Within LDA, rhombohedral AsIn$_{2}$Sb [R3m, #160] is found to have a volume of the unit cell (hexagonal axes, 24 atoms) of 735.5 Å³.
Within HSE, triclinic C$_{7}$NS$_{8}$Y$_{16}$ [P-1, #2] is found to have a volume of the unit cell (32 atoms) of 597.8 Å³ and a volume per atom of 18.68 Å³.
Within MACE-MPA-0 (machine-learned potential), Ga2PSb [Pmc21] is found to have a volume of the unit cell of 200.3 Å³ and a number of formula units Z of 2.
Within r²SCAN, tetragonal CuFSrTe [P4/nmm, #129] is found to have a volume of the unit cell of 165.9 Å³ and a number of atoms in the cell of 8.
Within r²SCAN, GaBAs2 [P3m1] is found to have a volume of the unit cell (Z = 1) of 72.35 Å³ and a volume per atom of 18.09 Å³.
orthorhombic BaSnZn [Cmcm, #63] was studied in GGA-PBEsol, where its volume of the unit cell equals 365.1 Å³ and its number of formula units Z equals 4.
Within r²SCAN, tetragonal MnNdO$_{4}$ [I4$_{1}$/amd, #141] is found to have a volume of the unit cell of 342.0 Å³ and a number of atoms in the cell of 24.
rhombohedral GeS$_{2}$Sr [R-3m, #166] was studied in LDA, where its volume of the unit cell (hexagonal axes, Z = 3) equals 273.1 Å³ and its volume per atom equals 22.76 Å³.
Within r²SCAN, orthorhombic Al$_{2}$CS [Pna2$_{1}$, #33] is found to have a volume of the unit cell of 243.4 Å³, a number of formula units Z of 4 and a volume per atom of 15.21 Å³.
Within r2SCAN+rVV10, triclinic BrCl$_{5}$Rb$_{3}$Sb [P1, #1] is found to have a volume of the unit cell (Z = 1) of 344.6 Å³.
Within MACE-MPA-0 (machine-learned potential), hexagonal Al$_{3}$CoGeSc$_{3}$Si [P-6, #174] is found to have a volume of the unit cell (9 atoms) of 149.4 Å³.
Within r2SCAN+U, hexagonal Ba$_{10}$HgO$_{24}$PtV$_{6}$ [P-6, #174] is found to have a volume of the unit cell of 790.4 Å³ and a number of atoms in the cell of 42.